Simulation summary

tetragonal AcSTe3 (P4/nmm, tetragonal) was studied in r²SCAN+rVV10, where its magnetic moment equals 0.00 μ_B/atom.

zinc-blende BeS (F-43m, cubic) (at 9 GPa) was studied in PBE+D4, where its hole eff. mass (directional harmonic avg.) equals 0.440 m_0.

kalsilite AlKO4Si (P31c, trigonal) was studied in r2SCAN, where its ΔE_f equals -3.02 eV/atom. In the lab, AlKO4Si (phase not stated) shows a formation enthalpy of -3.122 eV/atom (298 K).

GaScAl2N4 (R-3m) was studied in PBEsol, where its hole eff. mass (directional harmonic avg.) equals 0.696 m_0.